1. tetragonal Li4RhCuSn2 [P-4m2]: DFT (r2SCAN) theoretical electronic band gap 0.00 eV
2. YZr2Si2 [P4/mbm]: DFT (r2SCAN) real part of the dielectric function at 633 nm 4.3, absorptive part ε_2 of the complex permittivity for 633 nm light 20
3. monoclinic Cs2MnCl4 [P2_1/m]: r2SCAN+U+rVV10 E above hull 39 meV/atom, crystal density 3.30 g/cm^3
4. cubic LaCoS [F-43m]: hybrid DFT (HSE06) theoretical smallest valence-to-conduction band separation at the same k-point 1.63 eV, theoretical fundamental gap including spin–orbit effects 1.03 eV
5. cubic PaCu4Ag [F-43m]: DFT (r2SCAN) r2SCAN E_g w/o SOC 0.43 eV
6. tetradymite Bi2Te2S, bismuth-site vacancy, at the allowed chemical potentials that minimize its formation energy: r2SCAN+rVV10 with HSE06 band edges defect formation energy at the valence band maximum (q = +3) 0.86 eV, defect formation energy at the valence band maximum (q = +2) 0.99 eV, defect formation energy at the valence band maximum (q = +1) 0.88 eV, defect formation energy at the valence band maximum (q = -1) 2.17 eV, defect formation energy at the valence band maximum (q = -2) 2.37 eV, defect formation energy at the valence band maximum (q = -3) 2.52 eV
7. rhombohedral K3CdIn3Br8 [R-3m]: r2SCAN+rVV10 m* of holes parallel to the (001) plane 3.8 m_0, m_h* (∥ c) 0.82 m_0
8. orthorhombic NaMnAsO4 [Pnma]: r2SCAN+U and HSE06 position of the strongest infrared absorption band 754 cm⁻¹, integrated intensity of the strongest infrared absorption band 542 km/mol, combined IR intensity of all vibrational modes 3170 km/mol, wavenumber of the highest-lying longitudinal polar phonon 894 cm⁻¹